Simulation summary

Task: estimate the r2SCAN+U result for Cu2Mn3Ti(PO4)6 (space group P1).
Answer: E_VBM − E_VBM(opposite spin) 0.13 eV and onset of opposite-spin states above the bottom of the conduction band 0.10 eV

Q: What does r2SCAN+U give for RaMn3(PO4)3 (space group Imma)?
A: The E_VBM − E_VBM(opposite spin) is 1.29 eV and the onset of opposite-spin states above the bottom of the conduction band is 3.10 eV.

Q: What does r2SCAN+rVV10 give for C2H5ClCuO4 (space group P21/c)?
A: The E_VBM − E_VBM(opposite spin) is 0.11 eV and the onset of opposite-spin states above the bottom of the conduction band is 3.28 eV.

Task: estimate the r2SCAN+U result for Ba2FeUO6 (space group Fm-3m).
Answer: E_VBM − E_VBM(opposite spin) 1.13 eV and onset of opposite-spin states above the bottom of the conduction band 1.03 eV

Task: estimate the r2SCAN+U result for Li4PbCu3F12 (space group Im-3).
Answer: E_VBM − E_VBM(opposite spin) 0.18 eV and onset of opposite-spin states above the bottom of the conduction band 3.05 eV

Q: What does r2SCAN+U give for LiTlNpBr5 (space group C2/c)?
A: The E_VBM − E_VBM(opposite spin) is 1.15 eV and the onset of opposite-spin states above the bottom of the conduction band is 0.53 eV.